DFT results

formula & symmetry & functional & remark & mixing enthalpy (reference states: Nb and Au, both in space group Im-3m) [meV per atom] \\
\hline
Au5Nb3 & Im-3m, #229 & DFT-PBEsol & doubtful: the cell and its end members may not have kept one structure & 136.8 \\